First-principles data

formula, symmetry, system, functional, remark, result
tetragonal Ca2CuAl4Ge2, #139, -, r²SCAN, -, states at the Fermi level 0.31 per eV per atom
rhombohedral Ba(NH3)2Br2, #166, -, HSE, -, calculated band gap 5.60 eV
Ca5V3O12F, P-1, -, r²SCAN, -, energy above hull 0.0 meV/atom; cohesive energy 6.04 eV/atom; density 3.32 g/cm³
trigonal SrSc2ZrO6, #164, -, ωB97X, -, calculated band gap 9.96 eV
monoclinic RhAsS4, #12, -, r2SCAN with spin–orbit coupling, "The undoped crystal's own electrons and holes change the coefficient by 10 μV/K or more up to 10¹⁹ per cm³ at 900 K, and the second set's often at heavier doping and lower temperature too. Those values hang on the gap, and on giving electrons and holes the same relaxation time. r2SCAN usually makes a gap too narrow. HSE06 gives these bands a gap of 1.41 eV", undoped Seebeck coefficient (600 K) -193 μV/K; undoped Seebeck coefficient (900 K) -18 μV/K
monoclinic Ba6AuP3, #11, -, r2SCAN+rVV10, -, mean electron mass 0.84 m_e
tetragonal Rh4Al, #87, -, r²SCAN, -, field gradient Vzz (Rh) 2.95 ×10²¹ V/m²; field gradient's asymmetry (Rh) 0.86; field gradient Vzz (Al) 0.38 ×10²¹ V/m²; field gradient's asymmetry (Al) 0.00; quadrupole coupling size (Al) 1.34 MHz; highest NQR line (Al) 0.401 MHz
ScInTe3, Cmc21, -, r2SCAN+rVV10, -, volume 33.1 Å³/atom
orthorhombic Sr2ZnF6, #64, n-type carriers, r2SCAN with spin–orbit coupling, -, highest power factor over relaxation time (300 K) 3.3 ×10¹⁰ W/(m K² s); highest power factor over relaxation time (600 K) 8.9 ×10¹⁰ W/(m K² s); highest power factor over relaxation time (900 K) 16 ×10¹⁰ W/(m K² s)
hexagonal Ba2Rh, #186, -, GGA-PBEsol, -, lowest optical phonon at the zone centre (negative if imaginary) 12.72 cm⁻¹; resistivity from phonons at 300 K (in the basal plane) 53.58 μΩ cm; resistivity from phonons at 300 K (along c) 39.07 μΩ cm; electron-phonon coupling constant λ 0.311; electrons' mean free path at 300 K 5.933 nm
monoclinic La3CBr5, #15, -, r2SCAN+rVV10, -, nearest neighbours (La–C) 2.31 Å; nearest neighbours (La–Br) 2.99 Å
hexagonal Sc2InC(10-10) surface, #194, -, r²SCAN, -, surface energy 1.20 J/m2
monoclinic Cr3(P2O7)2, #14, -, r2SCAN+U, -, energy of formation -2.39 eV/atom
Sc3MoN4, P2/c, -, r²SCAN, -, "electrons per atom (filled shells, Sc 3d) 1.5; band centre from the valence band top (filled shells, Sc 3d) -3.83 eV; electrons per atom (filled shells, Mo 4d) 4.4; band centre from the valence band top (filled shells, Mo 4d) -3.35 eV; electrons per atom (filled shells, N 2p) 4.2; band centre from the valence band top (filled shells, N 2p) -4.06 eV"
Ca2TiTaO6, C2/m, -, r2SCAN+U, -, hole mass (along c) 1.9 m_e; hole mass (along b) 2.3 m_e
rhombohedral CuNi2Co3S8, #160, -, r²SCAN, -, elastic constant (C11) 178 GPa; elastic constant (C12) 77.0 GPa; elastic constant (C13) 77.7 GPa; elastic constant (C33) 176 GPa; elastic constant (C44) 50.0 GPa; elastic constant (C14) -0.4 GPa
BeGeAsP, I212121, electrons, r2SCAN with spin–orbit coupling, "The undoped crystal's own electrons and holes change the coefficient by 10 μV/K or more up to 10¹⁸ per cm³ at 900 K, and the second set's often at heavier doping and lower temperature too. Those values hang on the gap, and on giving electrons and holes the same relaxation time. r2SCAN usually makes a gap too narrow. HSE06 gives these bands a gap of 1.32 eV", "highest power factor over relaxation time (with a coefficient of at least 100 microvolt per K, 300 K) 5.3 ×10¹⁰ W/(m K² s); highest power factor over relaxation time (with a coefficient of at least 100 microvolt per K, 600 K) 22 ×10¹⁰ W/(m K² s)"
ScGa2AlN4, Cmmm, "Ge substituting for Ga, 1 in 8", r²SCAN, -, substitution energy 1.74 eV
orthorhombic Ti5As3, #62, -, r²SCAN, -, shear modulus 59 GPa; Young's modulus 157 GPa
ZrPt2SSe5, P3m1, +1.5% uniaxial strain along [0001], rVV10, without LO-TO splitting, top optical phonon 291 cm-1
rhombohedral TlDySe2, #166, -, r2SCAN with spin–orbit coupling, -, undoped Seebeck coefficient (900 K) 381 μV/K
rhombohedral manganese sulfite, #148, -, r2SCAN with spin–orbit coupling, -, magnetic anisotropy constant -0.073 MJ/m³; magnetic anisotropy energy -0.029 meV per magnetic atom
cubic KVCl6, #216, -1% uniaxial strain parallel to [111], HSE, -, calculated band gap 1.98 eV
rhombohedral TiV2MoO6, #146, under biaxial strain of +2.4% in the (11-20) plane, HSE, doubtful, net moment 0.20 μB/atom